Simulation summary

* AsCuO4Tl (C2/c, No. 15): r2SCAN meta-GGA pressure coefficient of the band gap dE_g/dP -10.3 meV/GPa, calculated volumetric deformation potential of the energy gap 0.20 eV, calculated direct band gap deformation potential ∂E_g,dir/∂ln V -0.29 eV, relative change in magnetic moment per unit volumetric strain, (dM/M)/(dV/V) 0.11, modulus of hydrostatic compression 19.1 GPa
* Ba2GaSe4 (P21/c, No. 14): r²SCAN+rVV10 pressure coefficient of the band gap dE_g/dP -43.3 meV/GPa, calculated volumetric deformation potential of the energy gap 1.53 eV, calculated direct band gap deformation potential ∂E_g,dir/∂ln V 1.53 eV, modulus of hydrostatic compression 35.3 GPa
* BiMgO5V (P21/c, No. 14): r2SCAN meta-GGA pressure coefficient of the band gap dE_g/dP 1.2 meV/GPa, calculated volumetric deformation potential of the energy gap -0.09 eV, calculated direct band gap deformation potential ∂E_g,dir/∂ln V 0.13 eV, modulus of hydrostatic compression 77.6 GPa
* elpasolite Cs2LiYCl6 (Fm-3m): r²SCAN+rVV10 pressure coefficient of the band gap dE_g/dP -23.6 meV/GPa, calculated volumetric deformation potential of the energy gap 0.62 eV, calculated direct band gap deformation potential ∂E_g,dir/∂ln V 0.62 eV, modulus of hydrostatic compression 26.3 GPa